r²SCAN+U gives Sr<sub>2</sub>MoO<sub>4</sub> [Immm, No. 71] a K<sub>0</sub> of 142 GPa.
DFT-r2SCAN predicts that W<sub>3</sub>MoAl<sub>4</sub>B<sub>4</sub> [Amm2, No. 38] has a K<sub>0</sub> of 240 GPa.
r²SCAN+rVV10 gives YAgTeS [P2<sub>1</sub>, No. 4] a K<sub>0</sub> of 60 GPa.
r²SCAN+rVV10 gives Rb<sub>3</sub>SeS<sub>2</sub> [Pbam, No. 55] a K<sub>0</sub> of 21 GPa.
DFT-r2SCAN predicts that BaRhIn<sub>2</sub> [Cmcm, No. 63] has a K<sub>0</sub> of 47 GPa.
MACE-MPA-0 (machine-learned potential) predicts that La<sub>2</sub>ScTe<sub>2</sub>S<sub>2</sub> [I4/mmm, No. 139] has a K<sub>0</sub> of 62 GPa.
r²SCAN+rVV10 gives Sr3Al2P4 [C2/c] a K<sub>0</sub> of 58 GPa.
DFT-r2SCAN gives BaGd<sub>2</sub>Si<sub>3</sub>O<sub>10</sub> [P2<sub>1</sub>/m, No. 11] a K<sub>0</sub> of 92 GPa.